DFT results

At the HSE level, the (110) face of orthorhombic CoAsO4 (space group Imma) (slab thickness = 8.0 Å) shows a calculated band-gap energy of 3.61 eV.
At the r²SCAN level, orthorhombic TbV2Fe10 (space group Immm) (remark: 4f moments left out) shows a magnetic moment of 1.52 μ_B/atom. Experimentally, TbV2Fe10 (ThMn12 type, I4/mmm) has a saturation moment per atom of 0.609 μB (4.2 K).
At the GGA-PBEsol level, tetragonal HfTaInAl (space group P4mm) shows a cell volume per atom of 18.5 Å³ per atom.
At the EAM (force field) level, tetragonal WPtAg (space group P4/nmm) (+2.4% (001) biaxial strain) shows a softest optical mode frequency at q = 0 (negative if unstable) of 50.62 cm^-1.
According to r²SCAN, hexagonal SrZrAs2 (space group P6_3/mmc) has an electronic DOS in a window of about ±0.4 eV centered on the Fermi energy of 0.164 states/eV per atom.
At the r²SCAN level, orthorhombic CsMoSbO6 (space group Ima2) shows an E_hull of 0.0 meV per atom, an atomization energy per atom of 4.87 eV/atom, a crystallographic density D_x of 5.36 g cm⁻³ and an E_form (SOC) of -1.985 eV/atom.
At the r²SCAN+D3(BJ) level, orthorhombic LaIBr2 (space group Cmc2_1) shows a softest optical mode frequency at q = 0 (negative if unstable) of 47.87 cm^-1.
According to r²SCAN+U, GaVF6 (space group R-3) (at 600 K) has a phonon frequency below which 50% of the heat is carried of 81 cm^-1 and a phonon frequency below which 90% of the heat is carried of 308 cm^-1.
According to r²SCAN, Li2TiS3 (space group P-1) has a static dielectric constant of 47.2.
According to r²SCAN, monoclinic Ca4Nb2O9 (space group P2_1/c) has an E_hull of 0.0 meV per atom, an atomization energy per atom of 6.36 eV/atom and a crystallographic density D_x of 4.25 g cm⁻³.
At the r²SCAN with HSE06 band edges level, Zn on the Sr site in monoclinic SrZn2(AsO4)2 (space group P2_1/c) shows a zero-phonon energy for electron capture at a centre of charge +1 of 3.78 eV, a Franck–Condon shift for electron capture at charge +1 of 1.24 eV, an average phonon energy for electron capture in charge state +1 of 60 meV, a lower-bound estimate of the Huang–Rhys parameter S for electron trapping in charge state +1 of 20.5, a classical electron capture barrier for charge state +1 of 1.31 eV and a peak emission energy E_em for electron capture at charge +1 (if radiative) of 2.54 eV.
At the r²SCAN level, tetragonal Mg2ZnWN4 (space group I-42m) (at T = 300 K) shows a lattice thermal conductivity of 39 W/m·K, an isotopically pure κ_ph of 41 W/m·K, a phonon thermal conductivity κ_ph in grains of size 100 nm of 15 W/m·K, a phonon thermal diffusivity of 17 mm²/s, a volumetric specific heat at constant volume of 2.37 MJ/(m³ K) and a heat-capacity-weighted anharmonic phonon linewidth as a percentage of frequency of 1.1.
At the r²SCAN+rVV10 level, a rhombohedral indium monoselenide (0001)/calcium fluoride (111) junction shows an ideal work of separation of 0.294 J/m^2, a shortest film–substrate distance of 3.38 Å and a potential step due to the interface dipole of -0.0447 eV.
At the r²SCAN level, tetragonal Ca2Ag4GaAl3 (space group P-4m2) shows a 450 nm reflectance of 66 %, a 550 nm reflectance of 78 %, a 633 nm reflectance of 78 % and a 650 nm reflectance of 77 %.
According to r²SCAN, W4Ge3Si5 (space group Cm) (+3.6% biaxial strain in the (010) plane) has a calculated band-gap energy of 0.00 eV.
According to r²SCAN, monoclinic ScHf2ZrAs4 (space group P2/m) has a 450 nm reflectance of 38 %, a 550 nm reflectance of 36 %, a 633 nm reflectance of 35 % and a 650 nm reflectance of 35 %.